Within r²SCAN+rVV10, OsTl2Cl4F2 (space group C2/m) is found to have an electron density of states mass of 10 m_e, an effective density of conduction states at 300 K of 8.4e+20 per cm³, a distance to the next conduction band of its spin of 0.00 eV, a hole mass of 5.8 m_e, a hole density of states mass of 8.6 m_e and an effective density of valence states at 300 K of 6.4e+20 per cm³.
Zn2AgMg6 (space group P-3m1) was studied in r²SCAN, where its states at the Fermi level per eV per atom of its element (Ag 4d) equals 0.022 and its states at the Fermi level per eV per atom of its element (Zn 3d) equals 0.004.
the GaAs/In0.5625Al0.3125Ga0.125P heterojunction, pseudomorphic on GaAs(001) was studied in HSE06 with spin–orbit coupling, where its electron barrier from the first layer into the second equals 0.313 eV, its hole barrier from the first layer into the second equals 0.598 eV, its calculated first layer's gap equals 1.304 eV and its calculated second layer's gap equals 2.215 eV.
Holes in Y3TaO7 (space group C2221) was studied in r²SCAN with spin–orbit coupling, where its Seebeck coefficient at 600 K (doping 1e+18 per cm³) equals 697 μV/K, its Seebeck coefficient at 600 K (doping 1e+19 per cm³) equals 499 μV/K, its Seebeck coefficient at 600 K (doping 1e+20 per cm³) equals 305 μV/K and its Seebeck coefficient at 600 K (doping 1e+21 per cm³) equals 138 μV/K.
A neutral Zn vacancy (site 1 of 2) in CdHg3Zn2Te6 (space group Pm) (24-atom cell) was studied in HSE (remark: doubtful: the run may have ended in a false, metastable or unconverged electronic or spin state), where its calculated widest gap near the Fermi level equals 0.798 eV and its calculated gap between filled and empty levels equals 0.000 eV.
the LaSi–c-BN(110) interface was studied in r²SCAN with HSE06 band edges (remark: this method failed its lab check), where its electron barrier equals 2.09 eV and its hole barrier equals 3.69 eV.
TcLa2O6 (space group P2_1/c) was studied in r²SCAN, where its hole mass (at 6° from [10−1]) equals 3.7 m_e, its hole mass (along b) equals 6.8 m_e and its hole mass (at 25° from [101]) equals 7.2 m_e.
PbBi7O8Cl8 (space group I4mm) was studied in HSE06+D3, where its density equals 7.93 g/cm³.
P-type conduction in cubic V2HfO7 (space group Pa-3) was studied in r²SCAN with spin–orbit coupling (remark: The holes are so heavy that they may hop rather than move in bands, which the calculation assumes), where its highest power factor over relaxation time (300 K) equals 14 ×10¹⁰ W/(m K² s).
Measurements on unstrained SiC (6H, P63mc) find a thermal conductivity of 5 W/(cm K) (300 K), a thermal conductivity of 4.9 W/(cm K), or 490 W/(m K) (in the basal plane, 298 K) and a thermal conductivity of 273 W/(m K) (single crystal, along c, 300 K, semi-insulating). 6H-SiC (+0.8% (0001) biaxial strain) was studied in r²SCAN, where its lowest optical phonon at the zone centre (negative if imaginary) equals 147.3 cm⁻¹, its mean lattice thermal conductivity at 300 K equals 318.4 W/(m K), its lattice thermal conductivity across the c axis at 300 K equals 360.2 W/(m K), its lattice thermal conductivity along the c axis at 300 K equals 234.7 W/(m K) and its mean lattice thermal conductivity at 300 K with a single isotope of each element equals 356.0 W/(m K).
a MgF2(100)/CdO(100) junction was studied in r²SCAN+rVV10, where its work of separation equals 0.362 J/m², its shortest distance across equals 2.16 Å and its interface dipole equals 1.35 eV.
Within r²SCAN+rVV10, RuAl(110) on SrF2(110) (fluorite structure) is found to have a spacing of 2.34 Å.
Within r²SCAN, Ti2Mg (space group I4/mmm) is found to have a states at the Fermi level per eV per atom of its element (Ti 3d) of 0.59.
Within r²SCAN+U+rVV10, VBr2 (space group P-3m1) (absolute temperature 300 K) is found to have a median free path (heat carriers) of 38 nm, a median speed (heat carriers) of 2.1 km/s and a median lifetime (heat carriers) of 15 ps.
Within HSE06 with spin–orbit coupling, KPt2Se3 (space group R-3m) is found to have a undoped conductivity over relaxation time (900 K) of 0.0019 ×10¹⁸ per Ω m s.
Within GGA-PBEsol, MoVNb2 (space group P4/mmm) is found to have a lowest optical phonon at the zone centre (negative if imaginary) of 119.5 cm⁻¹, a resistivity from phonons at 300 K (in the basal plane) of 14.67 μΩ cm, a resistivity from phonons at 300 K (along c) of 13.40 μΩ cm, an electron-phonon coupling constant λ of 0.873 and an electrons' mean free path at 300 K of 4.263 nm.